HSE06+SOC predicts that BiAuSeS (R3m) has an intrinsic electrical conductivity in the a direction divided by the relaxation time at 600 K of 0.012 ×10¹⁸ per Ω m s, an intrinsic electrical conductivity in the a direction divided by the relaxation time at 900 K of 0.21 ×10¹⁸ per Ω m s, a ratio of c-axis electrical conductivity to relaxation time at 600 K without doping of 0.0067 ×10¹⁸ per Ω m s and a ratio of c-axis electrical conductivity to relaxation time at 900 K without doping of 0.12 ×10¹⁸ per Ω m s.
r2SCAN+rVV10 gives AlIrBr6 (C2) a 1L electron affinity of 3.88 eV, an out-of-plane distance between a layer's outermost nuclei of 2.84 Å, a relaxation strain of the exfoliated layer of 0.0 %, an interlayer distance in the bulk crystal of 6.11 Å and a shortest interlayer contact of 3.82 Å.
r²SCAN gives MgAg3Al2 (P63/mmc) an absorption cross section per unit volume of a small sphere in water from 400 to 700 nm of 10 μm²/μm³ and an absorption cross section per unit volume of a small sphere in water from 700 to 1350 nm of 3.4 μm²/μm³.
r²SCAN gives the (110) surface of HfZrO4 (HZO) (Cmmm) (terminated by O over Hf and, on the other side, terminated by O over Zr) a mean E_surf of 1.41 J/m² and a mean tensile surface stress τ (in-plane average) of 0.7 N/m.
HSE gives KLuPo2 (R-3m) a theoretical bandgap of 1.73 eV.
r²SCAN gives Pd6AuAl2 (C2/m) a volume of 14.9 Å3/atom.
r2SCAN+rVV10 predicts that Si2SeS3 (Cm) has a number of electrons in occupied 3p states per Si atom of 2.2, a number of electrons in occupied 4p states per Se atom of 4.4, a centre of gravity of the occupied Se 4p states with respect to the top of the valence band of -2.16 eV, a number of electrons in occupied 3p states per S atom of 4.5 and a centre of gravity of the occupied S 3p states with respect to the top of the valence band of -2.74 eV.
r²SCAN gives Mn10Ge3Si3 (P-62m) an enthalpy of formation of -0.27 eV atom⁻¹.
HSE gives the (10-1) surface of Al2Te5 (C2/m) (terminated by half a layer of Te over Te and Te, from the bulk band edges) a surface IP of 5.06 eV.
r2SCAN+rVV10 predicts that GdBiBr6 (C2) has a hole density-of-states effective mass of 3.7 m0, an effective valence band density of states (300 K) of 1.8e+20 cm⁻³, a ΔE to next VB (same spin) of 0.17 eV and an absolute VBM↑–VBM↓ separation of 0.03 eV.
SCAN gives Si4CSn3 (Pmm2) (+2% biaxial strain in the (001) plane, other dimensions held) a DOS near EF (about ±0.2 eV) of 0.108 states/eV per atom.
Boltzmann equation in r2SCAN gives CaAl4O7 (C2/c) a relative coherence contribution to the lattice thermal conductivity at room temperature (BTE, r2SCAN) of 7.00 %, a ratio of largest to smallest principal lattice thermal conductivity at room temperature from the phonon Boltzmann equation at the r²SCAN level of 1.53, a κ_lat along the lowest-conductivity axis (T = 300 K, BTE, r²SCAN) of 7.98 W/m-K, a mean relative phonon linewidth at room temperature (r2SCAN) of 1.2 % and a Tr(κL)/3 at room temperature from DFT (r2SCAN) and the Boltzmann transport equation of 9.66 W/m-K.
r²SCAN gives Sc4RuPt3 (P4/mmm) a hyperbolic spectral bandwidth Δ(ħω) of 0.00 eV and an average interband ε₂ between 800 and 2500 nm of 26.
r²SCAN gives Ta4NbRu (P4/mmm) a (ρλ)_max (worst transport axis) of 22.4 ×10⁻¹⁶ Ω m².
r²SCAN gives BaSrZnGe (F-43m) a real permittivity ε′ at 633 nm of -1.7 and an imaginary relative permittivity (2nk) at 633 nm of 17.
GGA-PBEsol predicts that Ti2NiAg (P4/mmm) has a room-temperature resistivity of 25.0 μΩ cm.